With r2SCAN meta-GGA, we obtain for La2Ni3IrGe4 (P-4m2) a volume of the unit cell of 174.2 Å³ and a number of formula units Z of 1.
With r2SCAN meta-GGA, we obtain for tetragonal GaMn$_{2}$Ni a volume of the unit cell (Z = 2) of 102.5 Å³.
Calculations on tetragonal GeIn$_{2}$S (No. 122) with r2SCAN meta-GGA yield a volume of the unit cell of 444.8 Å³ and a number of atoms in the cell of 16.
With r2SCAN+SOC, we obtain for TiIr2Cu (P4/mmm) a volume of the unit cell (4 atoms) of 54.80 Å³.